Computed values

| Crystal | Symmetry | Theory | net μ_spin (SOC) [μB per formula unit] |
|---|---|---|---|
| K₆SbF₁₂ | R-3, No. 148 | DFT-r2SCAN | 1.00 |